First-principles data

MnPd₄AlB₂ in P-3m1 by r²SCAN → unit cell volume 106.9 Å³, number of atoms in the cell 8
Ge5STe4 in I4/mmm by PET-MAD-S 1.6 (machine-learned potential) → unit cell volume 508.8 Å³, number of atoms in the cell 20, volume per atom 25.44 Å³
ordered K₀.₅Na₀.₅MgAs in P4mm by PET-OMAD-S (machine-learned potential) → unit cell volume 148.4 Å³, number of atoms in the cell 6
TiNb₄ in I4/m by GGA-PBEsol → unit cell volume (10 atoms) 173.0 Å³
TiTa₄ in Fmmm by GGA-PBEsol → unit cell volume 348.9 Å³, number of formula units Z 4
MgV4Ru5 in P4/mmm by r²SCAN → unit cell volume 137.0 Å³, number of formula units Z 1
Sr₃LaBi₄Cu₂O₁₂ in P1 by r2SCAN+U+rVV10 → unit cell volume (Z = 1) 345.0 Å³
HgBe₄S₂Te₃ in R3m by GGA-PBEsol → unit cell volume (hexagonal axes) 622.8 Å³, number of atoms in the cell 30
ordered ZnS₀.₅Te₀.₅ in P-4m2 by Stillinger-Weber (force field) → unit cell volume (4 atoms) 96.89 Å³, volume per atom 24.22 Å³
LiBaCoH6 in F-43m by HSE → unit cell volume (Z = 4) 410.8 Å³
CuSF in P-1 by r²SCAN → unit cell volume 84.72 Å³, number of formula units Z 2
tetragonal caesium azide in I4/mcm by r²SCAN → unit cell volume 349.3 Å³, number of formula units Z 4, volume per atom 21.83 Å³
MgSnO₂ in P4mm by DFT-LDA → unit cell volume 66.91 Å³, number of atoms in the cell 4
Zn₂P₂S₆ (zinc hexathiohypodiphosphate) in P-1 by r2SCAN+rVV10 → unit cell volume (Z = 1) 209.9 Å³
K4Si23 in Pm-3n by r2SCAN0 → unit cell volume 1077 Å³, number of atoms in the cell 54
CaLa2Mg in Immm by r²SCAN → unit cell volume 278.9 Å³, number of formula units Z 2